CeScGe (space group I4/mmm) was studied in r²SCAN, where its nearest-neighbour Sc–Ge distance equals 2.90 Å and its nearest-neighbour Ce–Ge distance equals 3.21 Å.
ZrPd$_{2}$Sb (space group P6$_{3}$/mmc) was studied in HSE12s, where its density of states N(E) averaged over approximately E$_{F}$ ± 0.4 eV equals 0.438 states/eV per atom.
Ca$_{8}$Al (space group I4/mmm) was studied in r²SCAN, where its lightness (L*) equals 87, its CIELAB a* equals -4, its CIELAB b* (+ yellow, − blue) equals 13 and its C* value in CIELAB color space equals 14.
Within PET-OMat-S+D3(BJ) (machine-learned potential), Mg$_{3}$ZnGe$_{2}$O$_{8}$ (space group P$\bar{3}$m1) (remark: without LO-TO splitting) is found to have a highest-frequency Γ mode without LO–TO splitting of 775 1/cm.
Within r2SCAN+U, the Ba$_{5}$Co$_{5}$O$_{13}$F (010) surface (space group Cc) is found to have an adsorption energy E$_{ads}$ of CO on a surface metal or metalloid cation of -0.34 eV.
A germanium atom occupying a boron lattice site in H-lanthanum orthoborate was studied in r2SCAN with HSE06 band edges, where its zero-phonon line for electron capture in charge state +1 equals 3.23 eV and its classical barrier for nonradiative electron capture in the +1 charge state equals 0.01 eV.
Cu2MnSiS4 (space group Pmn21) was studied in r2SCAN and PBEsol+U, where its static k value equals 9.
Within r2SCAN+U, UMoO5 (space group Pcca) is found to have a B$_{0}$ of 164 GPa.
Within rev-vdW-DF2, Fe$_{4}$STe$_{3}$ (space group P4mm) (under biaxial strain of +3% in the (001) plane) is found to have a volume per atom of 21 Å^3/atom.
Na3Tl3VBr8 (space group R-3m) was studied in r2SCAN+U+rVV10 shifted to the HSE06 gap, where its photon energy hν at the 1 per micron onset of direct absorption equals 4.46 eV, its calculated excess of the optical onset over the energy gap equals 1.51 eV, its photon energy hν at the 10 per micron onset of direct absorption equals 4.86 eV, its 589 nm absorption coefficient due to k-conserving transitions equals 0.00 per μm and its ideal solar cell efficiency η (thickness L = 0.5 μm, direct absorption) equals 0.8 %.
Within r²SCAN, AuSn$_{3}$As$_{2}$ (space group Immm) is found to have a nearest-neighbour Sn–As distance of 2.84 Å and a nearest-neighbour Au–Sn distance of 2.86 Å.
Within r²SCAN, ThRuSi$_{3}$ (space group I4mm) is found to have an imaginary dielectric function ε$_{2}$ (interband only) at 0.5 eV of 21, an imaginary dielectric function ε$_{2}$ (interband only) at 0.75 eV of 25, an imaginary dielectric function ε$_{2}$ (interband only) at 1 eV of 24, an imaginary dielectric function ε$_{2}$ (interband only) at 1.25 eV of 22, an imaginary dielectric function ε$_{2}$ (interband only) at 1.5 eV of 31 and an imaginary dielectric function ε$_{2}$ (interband only) at 2 eV of 23.
Within r2SCAN+rVV10 with HSE06 band edges, cubic AlSb(110) on hexagonal SrCuAs(10$\bar{1}$0) is found to have a valence band discontinuity ΔE$_{v}$ (positive if higher in AlSb) of -1.07 eV and a conduction band discontinuity ΔE$_{c}$ (positive if higher in AlSb) of -0.04 eV.
SrPdGe$_{3}$ (space group I4mm) (under 5 GPa) was studied in HSE, where its frequency of the lowest Γ-point optical mode (negative values denote imaginary frequencies) equals 98.40 1/cm.
BaY$_{2}$(O$_{2}$)F$_{6}$ (space group C2/m) was studied in the Bethe-Salpeter equation for an X-ray absorption spectrum (on r2SCAN's bands), where its BSE-calculated cross-section σ at the first peak of the oxygen K-edge NEXAFS spectrum equals 5.80 Mb.
Within r2SCAN+rVV10, C$_{20}$H$_{12}$ClFO$_{2}$S (space group P$\bar{1}$) is found to have a 3p-projected electron count per S site in the occupied bands of 2.7, an occupied S 3p band centre relative to the VBM of -5.61 eV, a 3p-projected electron count per Cl site in the occupied bands of 5.1, an occupied Cl 3p band centre relative to the VBM of -3.69 eV, a 2p-projected electron count per F site in the occupied bands of 5.3 and an occupied F 2p band centre relative to the VBM of -6.39 eV.
TlNiP$_{3}$O$_{9}$ (space group R3) was studied in a test of r2SCAN+U's magnetic order (no splitting calculated) (remark: not an altermagnet), where its mean altermagnetic spin-splitting energy calculated with the HSE06 hybrid functional equals 0.000 eV.
Within HSE06+D3(BJ), a neutral O vacancy (site 3 of 3) in PtS2O8 (space group C2/m) (33-atom cell) is found to have a calculated largest energy gap near the Fermi level of 3.369 eV and a calculated electronic gap between occupied and empty levels of 3.369 eV.
La2Ag5Zn12 (space group R-3m) was studied in r²SCAN, where its avg. Bader vol. (La) equals 22.8 Å3, its avg. Bader vol. (Ag) equals 18.4 Å3 and its avg. Bader vol. (Zn) equals 16.2 Å3.
Within r²SCAN, ZnNb$_{3}$Se$_{6}$ (space group P6$_{3}$22) is found to have a formation energy from the elements of -1.0 eV per atom.
Electron carriers in InAlN$_{2}$ (space group I$\bar{4}$2d) was studied in r2SCAN + spin-orbit coupling, where its 900 K Seebeck coefficient when doped to 1e+18 carriers per cubic centimeter equals -438 μV/K, its 900 K Seebeck coefficient when doped to 1e+19 carriers per cubic centimeter equals -246 μV/K and its 900 K Seebeck coefficient when doped to 1e+20 carriers per cubic centimeter equals -93 μV/K.
Within r2SCAN with HSE06 band edges, a nitrogen atom occupying a selenium lattice site in Cu$_{2}$BeSiSe$_{4}$ (space group I$\bar{4}$2m) (defect formation energy minimized over growth conditions) is found to have a formation energy for E$_{F}$ in the middle of the band gap of 1.80 eV.
Within r²SCAN, MgZr(BO$_{3}$)$_{2}$ (space group R$\bar{3}$) (at T = 600 K) is found to have a cubic anharmonic force as a percentage of the harmonic force at classical thermal displacements of 19, a percentage contribution of four-phonon processes to the scattering of heat-carrying phonons of 9 and a Wigner coherence term as a percentage of total κ$_{L}$ of 11.
A (001) slab of Pd$_{4}$Au$_{3}$ (film thickness ~10 Å, {110}-oriented with respect to the parent cubic axes, Ag in place of the outermost Pd) was studied in GGA-PBEsol, where its mean nearest-neighbor separation equals 2.786 Å, its thickness excluding van der Waals radii equals 8.495 Å and its separation between a replacement atom and the closest atom in the rest of the thin film equals 2.777 Å.